First-principles data

At the PBEsol+DMFT level, HfNbZn₂ [#225] shows an electronic specific-heat coefficient γ of 14.576 mJ/(mol K²). According to r²SCAN+rVV10, Ga2Te5 [C2/m] has a molar heat capacity at constant volume at 50 K of 86.8 J/(mol K), a molar heat capacity at constant volume at 100 K of 136.5 J/(mol K), a molar heat capacity at constant volume at 200 K of 163.1 J/(mol K), a molar heat capacity at constant volume at 298 K of 169.4 J/(mol K), a molar heat capacity at constant volume at 600 K of 172.9 J/(mol K) and a molar heat capacity at constant volume at 1000 K of 174.3 J/(mol K). At the r2SCAN level, W-Zr glass (25 at.% Zr, balance W) (remark: a learned potential made the glass; some cells are partly ordered) shows a density of states at the Fermi level of 0.78 per eV per atom and a bare Sommerfeld coefficient of 2.2 ×10⁻⁴ k_B/K per atom. According to PBEsol+DMFT, NbW(010) surface [#65] (d_slab = 4.5 Å) has an electronic specific-heat coefficient γ of 7.114 mJ/(mol K²). At the r2SCAN level, K₂Mg(CO₃)₂ [#166] shows a molar heat capacity at constant volume at 50 K of 33 J/(mol K), a molar heat capacity at constant volume at 100 K of 94 J/(mol K), a molar heat capacity at constant volume at 200 K of 152 J/(mol K), a molar heat capacity at constant volume at 298 K of 183 J/(mol K), a molar heat capacity at constant volume at 600 K of 232 J/(mol K) and a molar heat capacity at constant volume at 1000 K of 255 J/(mol K). According to r²SCAN+rVV10, RbCeSe₂ [#166] has a vibrational entropy at 50 K of 27.2 J/(mol K), a vibrational entropy at 100 K of 73.2 J/(mol K), a vibrational entropy at 200 K of 135.2 J/(mol K), a vibrational entropy at 298 K of 173.6 J/(mol K), a vibrational entropy at 600 K of 242.4 J/(mol K) and a vibrational entropy at 1000 K of 293.2 J/(mol K). According to PBEsol+DMFT, Y₆MnAs₂(10-10) surface [#189] (d_slab = 20.2 Å) has an electronic specific-heat coefficient γ of 32.598 mJ/(mol K²). At the r²SCAN+rVV10 level, CrSbS₂ [#7] shows a hull distance of 40 meV/atom, a cohesive energy Ec of 3.87 eV/atom, a density of states at the Fermi level of 0.16 per eV per atom, an unrenormalized Sommerfeld coefficient γ0 of 1.52 mJ/(mol K²), a crystallographic density Dx of 4.89 g/cm^3 and a formation energy with SOC of -0.696 eV/atom. According to r2SCAN, Mg5Zn2Ga5 [C2/m] has a hull distance of 67 meV/atom, a cohesive energy Ec of 2.24 eV/atom, a density of states at the Fermi level of 0.34 per eV per atom, an unrenormalized Sommerfeld coefficient γ0 of 9.6 mJ/(mol K²) and a crystallographic density Dx of 4.52 g/cm^3. At the r2SCAN level, CaAlGe [#194] shows a hull distance of 17 meV/atom, a cohesive energy Ec of 3.73 eV/atom, a density of states at the Fermi level of 0.20 per eV per atom, an unrenormalized Sommerfeld coefficient γ0 of 1.41 mJ/(mol K²) and a crystallographic density Dx of 3.44 g/cm^3. At the PBEsol+DMFT level, TiInSeS [#160] (at the lattice parameters of ZrInSeS) shows an electronic specific-heat coefficient γ of 11.316 mJ/(mol K²). According to r2SCAN, Hf₂CuAl [#38] has a hull distance of 79 meV/atom, a cohesive energy Ec of 5.32 eV/atom, a density of states at the Fermi level of 0.86 per eV per atom, an unrenormalized Sommerfeld coefficient γ0 of 8.08 mJ/(mol K²), a crystallographic density Dx of 10.33 g/cm^3 and a formation energy with SOC of -0.273 eV/atom. At the PBEsol+DMFT level, Zr₂RhZn [#225] shows an electronic specific-heat coefficient γ of 10.872 mJ/(mol K²). At the r2SCAN level, ZrTi3Ru4 [Pmmm] shows a hull distance of 36 meV/atom, a cohesive energy Ec of 6.39 eV/atom, a density of states at the Fermi level of 0.25 per eV per atom, an unrenormalized Sommerfeld coefficient γ0 of 4.64 mJ/(mol K²) and a crystallographic density Dx of 8.75 g/cm^3. According to PBEsol+DMFT, Ti₂SiGe [#38] has an electronic specific-heat coefficient γ of 3.652 mJ/(mol K²). Measurements on SeO2 (P42/mbc) find a standard entropy of 66.72 J/(mol K) (298 K). At the r²SCAN+rVV10 level, γ-SeO₂ [#26] shows a vibrational entropy at 50 K of 8.1 J/(mol K), a vibrational entropy at 100 K of 22.2 J/(mol K), a vibrational entropy at 200 K of 48.3 J/(mol K), a vibrational entropy at 298 K of 69.0 J/(mol K), a vibrational entropy at 600 K of 113.1 J/(mol K) and a vibrational entropy at 1000 K of 149.4 J/(mol K). According to r2SCAN, Y₆C₂Se₂S [#12] has a hull distance of 12 meV/atom, a cohesive energy Ec of 5.81 eV/atom, a density of states at the Fermi level of 0.30 per eV per atom, an unrenormalized Sommerfeld coefficient γ0 of 7.8 mJ/(mol K²) and a crystallographic density Dx of 5.11 g/cm^3. At the r2SCAN level, SmPtSn [Pnma] (remark: 4f levels left out) shows a hull distance of 9 meV/atom, a density of states at the Fermi level of 0.48 per eV per atom, an unrenormalized Sommerfeld coefficient γ0 of 3.39 mJ/(mol K²), a crystallographic density Dx of 11.37 g/cm^3 and a formation energy with SOC of -1.146 eV/atom. According to r2SCAN, Mn5ZnGa2 [I4/mmm] has a cohesive energy Ec of 3.05 eV/atom, a density of states at the Fermi level of 0.50 per eV per atom, an unrenormalized Sommerfeld coefficient γ0 of 9.36 mJ/(mol K²) and a crystallographic density Dx of 7.18 g/cm^3. At the r²SCAN+rVV10 level, amorphous silicon aluminum oxynitride (Al/(Si+Al) = 0.27, N/(N+O) = 0.58) (remark: a learned potential made the glass) shows a phonon contribution to the entropy at room temperature of 1.36 k_B per atom and a ZPE of 105 meV/atom. According to r²SCAN+rVV10, CuC₁₀N₄H₄S₄Cl₂ [#2] has a molar heat capacity at constant volume at 50 K of 78 J/(mol K), a molar heat capacity at constant volume at 100 K of 150 J/(mol K), a molar heat capacity at constant volume at 200 K of 248 J/(mol K), a molar heat capacity at constant volume at 298 K of 320 J/(mol K), a molar heat capacity at constant volume at 600 K of 462 J/(mol K) and a molar heat capacity at constant volume at 1000 K of 540 J/(mol K). According to r²SCAN+rVV10, Ca2LaN2 [R-3m] has a hull distance of 24 meV/atom, a cohesive energy Ec of 4.82 eV/atom, a density of states at the Fermi level of 0.16 per eV per atom, an unrenormalized Sommerfeld coefficient γ0 of 1.85 mJ/(mol K²) and a crystallographic density Dx of 3.72 g/cm^3. At the r2SCAN level, YSe [P63/mmc] shows a hull distance of 0.0 meV/atom, a cohesive energy Ec of 5.33 eV/atom, a density of states at the Fermi level of 0.29 per eV per atom, an unrenormalized Sommerfeld coefficient γ0 of 1.38 mJ/(mol K²) and a crystallographic density Dx of 5.78 g/cm^3. At the r2SCAN level, LaScMg₄ [#8] shows a hull distance of 105 meV/atom, a cohesive energy Ec of 2.48 eV/atom, a density of states at the Fermi level of 0.67 per eV per atom, an unrenormalized Sommerfeld coefficient γ0 of 9.54 mJ/(mol K²) and a crystallographic density Dx of 3.00 g/cm^3.